Calculations on tetragonal HfTiSnO₆ [P4₂nm] (300 K) with r²SCAN yield a phonon thermal conductivity of 8.2 W/m-K, an isotope-pure lattice thermal conductivity (LTC) of 8.2 W/m-K, a lattice thermal conductivity of a polycrystal with 100 nm grains of 5.2 W/m-K, a phonon thermal diffusivity D_ph of 3.0 mm²/s, a constant-volume volumetric heat capacity ρc_v of 2.68 MJ/(m³ K) and a mode-heat-capacity-weighted average anharmonic linewidth as a percentage of frequency of 2.2.

Calculations on tetragonal Ti₃Pt₄Bi₂Sb₂ [I4̄2m] (600 K) with r²SCAN yield a phonon thermal conductivity of 4.6 W/m-K, an isotope-pure lattice thermal conductivity (LTC) of 4.6 W/m-K, a lattice thermal conductivity of a polycrystal with 100 nm grains of 2.6 W/m-K, a phonon thermal diffusivity D_ph of 2.5 mm²/s, a constant-volume volumetric heat capacity ρc_v of 1.85 MJ/(m³ K) and a mode-heat-capacity-weighted average anharmonic linewidth as a percentage of frequency of 1.1.

With r²SCAN, we obtain for Ba2TaN3 [C2/c] (at 300 K) a phonon thermal conductivity of 1.8 W/m-K, an isotope-pure lattice thermal conductivity (LTC) of 1.8 W/m-K, a lattice thermal conductivity of a polycrystal with 100 nm grains of 1.4 W/m-K, a phonon thermal diffusivity D_ph of 1.1 mm²/s, a constant-volume volumetric heat capacity ρc_v of 1.70 MJ/(m³ K) and a mode-heat-capacity-weighted average anharmonic linewidth as a percentage of frequency of 2.8.

Calculations on Gd(SO4)Cl [P21/c] (at 300 K) with r²SCAN yield a phonon thermal conductivity of 1.1 W/m-K, an isotope-pure lattice thermal conductivity (LTC) of 1.1 W/m-K, a lattice thermal conductivity of a polycrystal with 100 nm grains of 1.0 W/m-K and a constant-volume volumetric heat capacity ρc_v of 2.00 MJ/(m³ K).

Calculations on tetragonal Mg₁₄CoMnO₁₆ [P4/mmm] (600 K) with r2SCAN+U yield a phonon thermal conductivity of 13 W/m-K, an isotope-pure lattice thermal conductivity (LTC) of 13 W/m-K, a lattice thermal conductivity of a polycrystal with 100 nm grains of 7.7 W/m-K, a phonon thermal diffusivity D_ph of 3.1 mm²/s, a constant-volume volumetric heat capacity ρc_v of 4.07 MJ/(m³ K) and a mode-heat-capacity-weighted average anharmonic linewidth as a percentage of frequency of 2.4.

Calculations on Cd4Te3S [Pmm2] (at 300 K) with r2SCAN+rVV10 yield a phonon thermal conductivity of 3.1 W/m-K, an isotope-pure lattice thermal conductivity (LTC) of 3.1 W/m-K, a lattice thermal conductivity of a polycrystal with 100 nm grains of 1.6 W/m-K, a phonon thermal diffusivity D_ph of 2.5 mm²/s, a constant-volume volumetric heat capacity ρc_v of 1.25 MJ/(m³ K) and a mode-heat-capacity-weighted average anharmonic linewidth as a percentage of frequency of 2.6.

With r²SCAN, we obtain for triclinic BaH₂SiP₄O₁₄ [P1̄] (300 K) a κ_L,a of 3.6 W/m-K, a b-axis lattice thermal conductivity of 2.9 W/m-K and a c-axis lattice thermal conductivity of 1.6 W/m-K.

Calculations on orthorhombic NbOF₃ [Cmcm] (300 K) with r2SCAN+rVV10 yield a phonon thermal conductivity of 4.6 W/m-K, an isotope-pure lattice thermal conductivity (LTC) of 4.6 W/m-K, a lattice thermal conductivity of a polycrystal with 100 nm grains of 4.2 W/m-K, a phonon thermal diffusivity D_ph of 1.8 mm²/s, a constant-volume volumetric heat capacity ρc_v of 2.58 MJ/(m³ K) and a mode-heat-capacity-weighted average anharmonic linewidth as a percentage of frequency of 4.2.

Calculations on monoclinic ZnGe(PO₄)₂ [C2/m] (300 K) with r²SCAN yield a b-axis lattice thermal conductivity of 5.1 W/m-K.

With r2SCAN+U, we obtain for rhombohedral MgMn₃O₇ [R3̄] (600 K) a κ_L,a of 20 W/m-K, a b-axis lattice thermal conductivity of 20 W/m-K and a c-axis lattice thermal conductivity of 4.8 W/m-K.

With r²SCAN, we obtain for tetragonal InAlN₂ [I4̄2d] (300 K) a κ_L,a of 58 W/m-K, a b-axis lattice thermal conductivity of 58 W/m-K and a c-axis lattice thermal conductivity of 52 W/m-K.

Calculations on CrSbSe3 [P21/m] (at 300 K) with r2SCAN+rVV10 yield a κ_L,a of 5.4 W/m-K, a b-axis lattice thermal conductivity of 8.6 W/m-K and a c-axis lattice thermal conductivity of 1.1 W/m-K.

With r2SCAN+U, we obtain for orthorhombic Li₃MnO₄ [Pmn2₁] (300 K) a phonon thermal conductivity of 15 W/m-K, an isotope-pure lattice thermal conductivity (LTC) of 15 W/m-K, a lattice thermal conductivity of a polycrystal with 100 nm grains of 10 W/m-K, a phonon thermal diffusivity D_ph of 5.3 mm²/s, a constant-volume volumetric heat capacity ρc_v of 2.86 MJ/(m³ K) and a mode-heat-capacity-weighted average anharmonic linewidth as a percentage of frequency of 1.3.

Calculations on monoclinic IrBr₃ [C2/m] (600 K) with r2SCAN+rVV10 yield a κ_L,a of 4.3 W/m-K, a b-axis lattice thermal conductivity of 4.2 W/m-K and a c-axis lattice thermal conductivity of 0.91 W/m-K.

Calculations on monoclinic SrB₂S₄ [P2₁/c] (600 K) with r²SCAN yield a phonon thermal conductivity of 1.3 W/m-K, an isotope-pure lattice thermal conductivity (LTC) of 1.3 W/m-K, a lattice thermal conductivity of a polycrystal with 100 nm grains of 1.1 W/m-K, a phonon thermal diffusivity D_ph of 0.62 mm²/s, a constant-volume volumetric heat capacity ρc_v of 2.02 MJ/(m³ K) and a mode-heat-capacity-weighted average anharmonic linewidth as a percentage of frequency of 3.6.

Calculations on tetragonal MgCdSi₂As₄ [I4̄] (300 K) with r²SCAN yield a κ_L,a of 11 W/m-K, a b-axis lattice thermal conductivity of 11 W/m-K and a c-axis lattice thermal conductivity of 9.5 W/m-K.

Calculations on monoclinic GeSiON₂ [P2₁] (300 K) with r²SCAN yield a phonon thermal conductivity of 46 W/m-K, an isotope-pure lattice thermal conductivity (LTC) of 48 W/m-K, a lattice thermal conductivity of a polycrystal with 100 nm grains of 16 W/m-K, a phonon thermal diffusivity D_ph of 24 mm²/s, a constant-volume volumetric heat capacity ρc_v of 1.96 MJ/(m³ K) and a mode-heat-capacity-weighted average anharmonic linewidth as a percentage of frequency of 0.56.

With r²SCAN, we obtain for PdPtTeO6 [P-31c] (at 300 K) a phonon thermal conductivity of 16 W/m-K, an isotope-pure lattice thermal conductivity (LTC) of 17 W/m-K, a lattice thermal conductivity of a polycrystal with 100 nm grains of 8.5 W/m-K, a phonon thermal diffusivity D_ph of 6.4 mm²/s, a constant-volume volumetric heat capacity ρc_v of 2.57 MJ/(m³ K) and a mode-heat-capacity-weighted average anharmonic linewidth as a percentage of frequency of 0.71.

Calculations on hexagonal BaBr₂ [P6̄2m] (300 K) with r2SCAN+rVV10 yield a κ_L,a of 0.54 W/m-K, a b-axis lattice thermal conductivity of 0.54 W/m-K and a c-axis lattice thermal conductivity of 0.71 W/m-K.

Calculations on orthorhombic CuMgRhO₄ [Imma] (600 K) with r²SCAN yield a phonon thermal conductivity of 9.3 W/m-K, an isotope-pure lattice thermal conductivity (LTC) of 9.3 W/m-K, a lattice thermal conductivity of a polycrystal with 100 nm grains of 5.7 W/m-K, a phonon thermal diffusivity D_ph of 2.6 mm²/s, a constant-volume volumetric heat capacity ρc_v of 3.59 MJ/(m³ K) and a mode-heat-capacity-weighted average anharmonic linewidth as a percentage of frequency of 2.8.

With r2SCAN+U, we obtain for Ba3Ta2MoO9 [P-3m1] (at 300 K) (remark: metallic, and in good metals electrons carry most of the heat; the lattice part leaves out scattering by electrons, so may be too high) a κ_L,a of 8.4 W/m-K, a b-axis lattice thermal conductivity of 8.4 W/m-K and a c-axis lattice thermal conductivity of 8.5 W/m-K.

With r2SCAN+U, we obtain for rhombohedral MnAl₂TiO₆ [R3] (600 K) a phonon thermal conductivity of 4.9 W/m-K, an isotope-pure lattice thermal conductivity (LTC) of 4.9 W/m-K, a lattice thermal conductivity of a polycrystal with 100 nm grains of 3.8 W/m-K, a phonon thermal diffusivity D_ph of 1.3 mm²/s, a constant-volume volumetric heat capacity ρc_v of 3.94 MJ/(m³ K) and a mode-heat-capacity-weighted average anharmonic linewidth as a percentage of frequency of 3.9.

Calculations on MoCr2Si6 [C222] (at 300 K) with r²SCAN yield a κ_L,a of 18 W/m-K, a b-axis lattice thermal conductivity of 19 W/m-K and a c-axis lattice thermal conductivity of 22 W/m-K.

With r²SCAN, we obtain for monoclinic Sr₂ZnPN [P2₁/m] (600 K) a κ_L,a of 1.9 W/m-K, a b-axis lattice thermal conductivity of 2.9 W/m-K and a c-axis lattice thermal conductivity of 1.6 W/m-K.

With r2SCAN+rVV10, we obtain for tetragonal MgGaAlTe₄ [I4̄] (600 K) a κ_L,a of 2.0 W/m-K, a b-axis lattice thermal conductivity of 2.0 W/m-K and a c-axis lattice thermal conductivity of 2.7 W/m-K.

Calculations on monoclinic Mn₃Ga₂O₈ [C2/m] (300 K) with r2SCAN+U yield a κ_L,a of 9.5 W/m-K, a b-axis lattice thermal conductivity of 16 W/m-K and a c-axis lattice thermal conductivity of 9.3 W/m-K.

With r²SCAN, we obtain for monoclinic BaSb₂B₄O₁₂ [C2/c] (600 K) a κ_L,a of 2.1 W/m-K, a b-axis lattice thermal conductivity of 1.3 W/m-K and a c-axis lattice thermal conductivity of 1.4 W/m-K.

With r²SCAN, we obtain for tetragonal MgZrPt₂Sb₂ [I4̄2d] (300 K) a κ_L,a of 8.0 W/m-K, a b-axis lattice thermal conductivity of 8.0 W/m-K and a c-axis lattice thermal conductivity of 7.9 W/m-K.

With r²SCAN, we obtain for rhombohedral LaGa₃(BO₃)₄ [R32] (300 K) a phonon thermal conductivity of 5.4 W/m-K, an isotope-pure lattice thermal conductivity (LTC) of 5.5 W/m-K, a lattice thermal conductivity of a polycrystal with 100 nm grains of 4.3 W/m-K, a phonon thermal diffusivity D_ph of 2.1 mm²/s, a constant-volume volumetric heat capacity ρc_v of 2.63 MJ/(m³ K) and a mode-heat-capacity-weighted average anharmonic linewidth as a percentage of frequency of 1.8.

With r2SCAN+rVV10, we obtain for trigonal Mg₂Ga₂Se₃S₂ [P3̄m1] (300 K) a phonon thermal conductivity of 8.1 W/m-K, an isotope-pure lattice thermal conductivity (LTC) of 8.4 W/m-K, a lattice thermal conductivity of a polycrystal with 100 nm grains of 5.0 W/m-K, a phonon thermal diffusivity D_ph of 4.7 mm²/s, a constant-volume volumetric heat capacity ρc_v of 1.73 MJ/(m³ K) and a mode-heat-capacity-weighted average anharmonic linewidth as a percentage of frequency of 1.8.

Calculations on Li2CeN2 [P-3m1] (at 300 K) with r²SCAN yield a phonon thermal conductivity of 7.6 W/m-K, an isotope-pure lattice thermal conductivity (LTC) of 7.6 W/m-K, a lattice thermal conductivity of a polycrystal with 100 nm grains of 5.2 W/m-K, a phonon thermal diffusivity D_ph of 2.8 mm²/s, a constant-volume volumetric heat capacity ρc_v of 2.73 MJ/(m³ K) and a mode-heat-capacity-weighted average anharmonic linewidth as a percentage of frequency of 4.9.

Calculations on rhombohedral Sr₆YCr(BO₃)₆ [R3̄] (600 K) with r2SCAN+U yield a κ_L,a of 1.3 W/m-K, a b-axis lattice thermal conductivity of 1.3 W/m-K and a c-axis lattice thermal conductivity of 1.5 W/m-K.